First-principles data

At the PET-OMat-S (machine-learned potential) level, NiRhVTa₅ (P1) shows a volume of the unit cell of 130.1 Å³ and a number of atoms in the cell of 8.
According to RPBE, melilite-type MgCa₂Si₂O₇ has a volume of the unit cell (Z = 2) of 327.6 Å³.
According to DFT (PBEsol), L21 GaFeCo₂ has a volume of the unit cell (16 atoms) of 179.2 Å³.
According to DFT (LDA), TaPbNO₂ (P4/mmm) has a volume of the unit cell of 64.36 Å³ and a number of atoms in the cell of 5.
According to DFT (PBEsol), In₄PAs₂Sb (R3m) has a volume of the unit cell (hexagonal axes) of 697.3 Å³, a number of formula units Z of 3 and a volume per atom of 29.05 Å³.
According to SevenNet-l3i5 (machine-learned potential), BeMgSi₂As₄ (I4̄) has a volume of the unit cell of 346.3 Å³, a number of formula units Z of 2 and a volume per atom of 21.64 Å³.
At the DFT (LDA) level, Bi₂VMnBr₂ (Pm) (remark: not the ground state) shows a volume of the unit cell of 143.9 Å³ and a number of formula units Z of 1.
At the DFT (r2SCAN) level, Os₂GdNdP₂O₂ (P4mm) shows a volume of the unit cell of 131.5 Å³ and a number of formula units Z of 1.
At the SG4 level, ZnCu₃Sc₂ (P3̄m1) shows a volume of the unit cell (Z = 1) of 90.97 Å³.
According to MACE-MPA-0 (machine-learned potential), AlRuCa₂O₆ (Fm3̄m) (remark: not the ground state) has a volume of the unit cell of 449.8 Å³ and a number of formula units Z of 4.
According to DFT (r2SCAN), CrCu3TeSe3 (R3m) has a volume of the unit cell (hexagonal axes) of 549.9 Å³ and a number of atoms in the cell of 24.
According to DFT (PBEsol), B1 InN has a volume of the unit cell of 100.4 Å³ and a number of formula units Z of 4.
At the hybrid DFT (HSE06) level, NiCaCl₆ (R3̄) shows a volume of the unit cell (hexagonal axes, 24 atoms) of 566.5 Å³.
At the DFT (r2SCAN) level, Ti₂ZrSnO₈ (P422) shows a volume of the unit cell (12 atoms) of 126.0 Å³ and a volume per atom of 10.50 Å³.
According to WC, CoSi (R3̄m) has a volume of the unit cell (hexagonal axes) of 63.51 Å³ and a number of formula units Z of 3.
At the r2SCAN+rVV10 level, Cs₂SeCl₂F₄ (I4/mmm) shows a volume of the unit cell (Z = 2) of 403.6 Å³ and a volume per atom of 22.42 Å³.
According to EAM (force field), AlNi₂Mg (Fm3̄m) has a volume of the unit cell (16 atoms) of 247.4 Å³.
According to PBE0, CdHg3ZnTe5 (R3m) has a volume of the unit cell (hexagonal axes) of 1018 Å³ and a number of formula units Z of 3.
At the DFT (PBEsol) level, Rb₄HI₃ (Pm3̄m) shows a volume of the unit cell (8 atoms) of 367.0 Å³ and a volume per atom of 45.88 Å³.
According to BLYP, NiInSb (F4̄3m) has a volume of the unit cell of 264.1 Å³ and a number of atoms in the cell of 12.
At the DFT (r2SCAN) level, PdIrHfSc (F4̄3m) shows a volume of the unit cell of 279.3 Å³, a number of atoms in the cell of 16 and a volume per atom of 17.46 Å³.
According to DFT (PBEsol), MnAlH6 (R-3) has a volume of the unit cell (hexagonal axes, Z = 3) of 167.1 Å³.
At the r2SCAN+U level, Ca₂MnO₆H₆ (P2₁/c) shows a volume of the unit cell of 273.0 Å³, a number of atoms in the cell of 30 and a volume per atom of 9.100 Å³.
According to DFT (r2SCAN), CuPtFeCrW₄ (P4/nmm) has a volume of the unit cell (Z = 4) of 468.8 Å³.
According to DFT (PBEsol), NiMgH₃ (Pm3̄m) has a volume of the unit cell (5 atoms) of 36.40 Å³.
According to PET-MAD-S 1.6+D3(BJ) (machine-learned potential), tetragonal BiOBr (P4/nmm) has a volume of the unit cell (Z = 2) of 124.7 Å³ and a volume per atom of 20.78 Å³.
At the MACE-MPA-0 (machine-learned potential) level, AlZnNO (Pmc2₁) shows a volume of the unit cell (Z = 2) of 90.79 Å³.
At the DFT (PBEsol) level, YMnCoGe2 (F222) shows a volume of the unit cell (20 atoms) of 315.6 Å³.
According to DFT (r2SCAN), BiNa₆As (P4/mmm) has a volume of the unit cell of 197.4 Å³ and a number of formula units Z of 1.
At the rVV10 level, EuB₆ (Pm3̄m) shows a volume of the unit cell of 71.54 Å³, a number of formula units Z of 1 and a volume per atom of 10.22 Å³.
According to MACE-MPA-0 (machine-learned potential), HfSrO₂ (R3m) has a volume of the unit cell (hexagonal axes) of 215.4 Å³, a number of atoms in the cell of 12 and a volume per atom of 17.95 Å³.
At the DFT (PBE) level, Co₂SrGe₂ (I4/mmm) shows a volume of the unit cell (Z = 2) of 177.6 Å³.